Simulation summary

r2SCAN predicts that CaZnOS (calcium zinc oxysulfide) (space group No. 62) has a vibrational free energy (50 K) of 47 meV/atom, a vibrational free energy (100 K) of 45 meV/atom, a vibrational free energy (200 K) of 32 meV/atom, a vibrational free energy (298 K) of 10 meV/atom, a vibrational free energy (600 K) of -97 meV/atom and a vibrational free energy (1000 K) of -298 meV/atom.
r2SCAN gives layered double perovskite SnCuLa2O6 a vibrational free energy (50 K) of 55 meV/atom, a vibrational free energy (100 K) of 53 meV/atom, a vibrational free energy (200 K) of 42 meV/atom, a vibrational free energy (298 K) of 22 meV/atom, a vibrational free energy (600 K) of -77 meV/atom and a vibrational free energy (1000 K) of -265 meV/atom.
r2SCAN+rVV10 gives copper chromium telluride (Cu2CrTe4) (space group No. 121) a vibrational free energy (50 K) of 23 meV/atom, a vibrational free energy (100 K) of 16 meV/atom, a vibrational free energy (200 K) of -12 meV/atom, a vibrational free energy (298 K) of -50 meV/atom, a vibrational free energy (600 K) of -213 meV/atom and a vibrational free energy (1000 K) of -487 meV/atom.
r2SCAN gives Ag2AsS2 (space group No. 12) a vibrational free energy (50 K) of 27 meV/atom, a vibrational free energy (100 K) of 20 meV/atom, a vibrational free energy (200 K) of -6 meV/atom, a vibrational free energy (298 K) of -43 meV/atom, a vibrational free energy (600 K) of -200 meV/atom and a vibrational free energy (1000 K) of -466 meV/atom.
r2SCAN predicts that Zn2(PO4)(OH) (zinc hydroxyphosphate) (space group No. 2) has a vibrational free energy (50 K) of 107 meV/atom, a vibrational free energy (100 K) of 106 meV/atom, a vibrational free energy (200 K) of 98 meV/atom, a vibrational free energy (298 K) of 84 meV/atom, a vibrational free energy (600 K) of 9 meV/atom and a vibrational free energy (1000 K) of -140 meV/atom.
r2SCAN predicts that strontium gallium nitride (Sr3Ga2N4) (space group No. 15) has a vibrational free energy (50 K) of 52 meV/atom, a vibrational free energy (100 K) of 50 meV/atom, a vibrational free energy (200 K) of 38 meV/atom, a vibrational free energy (298 K) of 17 meV/atom, a vibrational free energy (600 K) of -87 meV/atom and a vibrational free energy (1000 K) of -281 meV/atom.
r2SCAN predicts that CoV2S4 (space group C2/m) has a vibrational free energy (50 K) of 44 meV/atom, a vibrational free energy (100 K) of 42 meV/atom, a vibrational free energy (200 K) of 31 meV/atom, a vibrational free energy (298 K) of 9 meV/atom, a vibrational free energy (600 K) of -97 meV/atom and a vibrational free energy (1000 K) of -296 meV/atom.
r2SCAN gives Rb2CN2 (rubidium carbodiimide) (space group No. 12) a vibrational free energy (50 K) of 72 meV/atom, a vibrational free energy (100 K) of 67 meV/atom, a vibrational free energy (200 K) of 48 meV/atom, a vibrational free energy (298 K) of 19 meV/atom, a vibrational free energy (600 K) of -105 meV/atom and a vibrational free energy (1000 K) of -323 meV/atom.
r2SCAN predicts that calcium nitride (CaN) (space group No. 12) has a vibrational free energy (50 K) of 59 meV/atom, a vibrational free energy (100 K) of 57 meV/atom, a vibrational free energy (200 K) of 48 meV/atom, a vibrational free energy (298 K) of 29 meV/atom, a vibrational free energy (600 K) of -65 meV/atom and a vibrational free energy (1000 K) of -247 meV/atom.
r2SCAN+rVV10 gives C6O3N6 (space group P63/m) a vibrational free energy (50 K) of 132 meV/atom, a vibrational free energy (100 K) of 130 meV/atom, a vibrational free energy (200 K) of 121 meV/atom, a vibrational free energy (298 K) of 107 meV/atom, a vibrational free energy (600 K) of 38 meV/atom and a vibrational free energy (1000 K) of -99 meV/atom.
r2SCAN+rVV10 gives magnesium zirconium selenide (MgZrSe3) (space group No. 11) a vibrational free energy (50 K) of 29 meV/atom, a vibrational free energy (100 K) of 25 meV/atom, a vibrational free energy (200 K) of 4 meV/atom, a vibrational free energy (298 K) of -27 meV/atom, a vibrational free energy (600 K) of -166 meV/atom and a vibrational free energy (1000 K) of -410 meV/atom.
r2SCAN+U gives MnTe6O13 (space group R-3) a vibrational free energy (50 K) of 59 meV/atom, a vibrational free energy (100 K) of 57 meV/atom, a vibrational free energy (200 K) of 45 meV/atom, a vibrational free energy (298 K) of 24 meV/atom, a vibrational free energy (600 K) of -76 meV/atom and a vibrational free energy (1000 K) of -264 meV/atom.